Pb₄Ga₂NbVO₁₂ (I4/mmm, tetragonal) / PBEsol / cell volume V 481.6 Å³ / number of atoms in the cell 40
Fe₃PtNi₄ (C2/m, monoclinic) / EAM (force field) / unit-cell volume 180.9 Å³ / number of atoms in the cell 16
Nb6AlSb (Pm-3) / PET-OMAD-S (machine-learned potential) / unit cell volume 140.4 Å³ / number of formula units Z 1
PdNiZn2 (P4/mmm) / PET-OMat-S (machine-learned potential) / conventional cell volume 52.97 Å³ / number of formula units Z 1
Ti (Fm-3m) / r2SCAN / volume of the unit cell (4 atoms) 69.40 Å³
TlAgMn₂Te₄ (Imma, orthorhombic) / r²SCAN+rVV10 / volume of the unit cell (Z = 4) 834.9 Å³ / volume per atom 26.09 Å³
Sc₃GeN₂ (P6₃/mmc, hexagonal) / r2SCAN / cell volume V 167.8 Å³ / number of atoms in the cell 12 / volume per atom 13.98 Å³
CoFe₄Ni₃ (C2, monoclinic) / MEAM (force field) / unit cell volume 183.9 Å³ / number of atoms in the cell 16